| Crystal | Symmetry | Functional | Result |
|---|---|---|---|
| ZnIr2Se4 | Fd-3m | r2SCAN | mean phonon frequency (Zn) 133 cm-1; mean phonon frequency (Ir) 153 cm-1; mean phonon frequency (Se) 196 cm-1 |
| orthorhombic cesium lead bromide | - | r²SCAN+rVV10 | mean phonon frequency (Cs) 56 cm-1; mean phonon frequency (Pb) 63 cm-1; mean phonon frequency (Br) 83 cm-1 |